First-principles data

According to r²SCAN, the calcium ruthenium fluoride Ca2RuF8 [C2/m] has a net moment of 0.0 μB per atom.
According to r²SCAN, Ag2Nb2P6O21 [P6_3/m] has a shear modulus of 22.7 GPa, a Young's modulus of 54.4 GPa, a Poisson ratio of 0.20, a density of 3.36 g/cm³, a hydrostatic bulk modulus of 27.9 GPa and a universal anisotropy index of 0.80.
At the r²SCAN+rVV10 level, the lanthanum indium telluride LaIn3Te4 [R-3m] shows an electrons per atom (filled shells, Te 5s) of 1.7, a band centre from the Fermi level (filled shells, Te 5s) of -11.35 eV, an electrons per atom (filled shells, Te 5p) of 4.3 and a band centre from the Fermi level (filled shells, Te 5p) of -2.92 eV.
According to r²SCAN, Sn-119 Moessbauer spectrometry of Ti-Au-Sn compound Ti4Au3Sn2 [C2/m] has an isomer shift against CaSnO3 or SnO2 (Sn) of 1.68 mm/s, a quadrupole splitting (Sn) of 1.63 mm/s, a field gradient Vzz (Sn) of -18.3 ×10²¹ V/m² and a field gradient's asymmetry (Sn) of 0.65.
At the r²SCAN level, Cd2OS [I-42d] shows a rms displacement along one axis at 0 K (Cd) of 0.045 Å, a rms displacement along one axis at 0 K (O) of 0.058 Å and a rms displacement along one axis at 0 K (S) of 0.054 Å.
According to r²SCAN+rVV10, the gallium chromium sulfide Ga2CrS4 [P-1] (at 600 K) has a frequency below which heat is carried in 100 nm grains (50%) of 79 cm-1 and a frequency below which heat is carried in 100 nm grains (90%) of 131 cm-1.
At the SG4 level, the sodium tin aluminum fluoride NaSnAlF6 [P1] (remark: doubtful: it includes the strain energy of another functional's geometry) shows an energy of formation of -2.9 eV per atom.
According to r²SCAN+rVV10, the zirconium telluride Zr2Te [C2/m] has a shear modulus of 40.1 GPa, a Young's modulus of 102 GPa, a Poisson ratio of 0.27, a density of 6.91 g/cm³, a hydrostatic bulk modulus of 74.1 GPa and a universal anisotropy index of 0.49.
At the HSE level, the cesium copper molybdenum telluride CsCuMoTe4 [I-4] shows a theoretical band gap of 0.9 eV.
According to GGA-PBEsol, PbSi5C6 [C222] has a bulk modulus of 198 GPa.
According to r²SCAN+rVV10, Fdd2 Ba3P4(110) on a Pbam PbZrO3(001) substrate has a work of separation of 1.03 J/m², a shortest distance across of 2.61 Å and an interface dipole of -0.40 eV.
According to r²SCAN, C3H6MoN2O6 [P2_1/m] (remark: doubtful: the result may have an error that comes from the set-up or the analysis) has a hole mass (harmonic mean over directions) of 7.026 m_e.